First-principles data

## WCrFeAl [F-43m], (110) surface, 4.1 Å film
HSEsol results
remark: doubtful: it includes the strain energy of another functional's geometry
surface energy γ: 1.99 J/m²

## SnInCu2 [Pmmn, no. 59], (001) slab, 7.1 Å thick layer
PBEsol results
surface energy γ: 0.95 J/m²